r2SCAN+U run on Ce7O12 (space group R-3) finished: cell volume (hexagonal axes) = 893.2 Å³, number of atoms in the cell = 57
r2SCAN+U run on Fe2TiO4 (space group C2/c) finished: cell volume = 313.6 Å³, number of formula units Z = 4, volume per atom = 11.20 Å³
PET-OMAD-S (machine-learned potential) run on beta-HgS (space group F-43m) finished: cell volume (Z = 4) = 202.6 Å³, volume per atom = 25.33 Å³
r²SCAN run on cubic Li3Bi finished: cell volume = 301.9 Å³, number of formula units Z = 4, volume per atom = 18.87 Å³
r²SCAN run on BaSnS2 (space group Pm) finished: cell volume (4 atoms) = 113.8 Å³
r2SCAN+U run on Ni4Ta2O9 (space group P-3c1) finished: cell volume (Z = 2) = 318.0 Å³, volume per atom = 10.60 Å³
GGA-PBEsol run on TaWTiRu (space group F-43m) finished: cell volume = 244.4 Å³, number of atoms in the cell = 16
HSE run on BaAl4Se7 (space group Pc) finished: cell volume = 646.6 Å³, number of formula units Z = 2
rev-vdW-DF2 run on WReS2Se2 (space group P3m1) finished: cell volume = 113.7 Å³, number of formula units Z = 1
r²SCAN run on LiYF4 (space group P4/nbm) finished: cell volume = 140.6 Å³, number of formula units Z = 2
PET-OMAD-S (machine-learned potential) run on Sn2Si2CGe3 (space group Cmm2) finished: cell volume (Z = 2) = 338.2 Å³
r²SCAN run on ScAl9N10 (space group P3m1) finished: cell volume = 212.4 Å³, number of atoms in the cell = 20
SevenNet-l3i5 (machine-learned potential) run on Ti3Fe2Ru4Si3 (space group Imm2) finished: cell volume = 312.8 Å³, number of atoms in the cell = 24
r²SCAN run on MnFe4Ni3 (space group C2) finished: cell volume (16 atoms) = 187.5 Å³, volume per atom = 11.72 Å³
GGA-PBE run on EuSe2 (space group I4/mcm) finished: cell volume (12 atoms) = 312.5 Å³
GGA-PBE run on Dy3Mn6Si2 (space group I-42m) finished: cell volume (Z = 4) = 727.8 Å³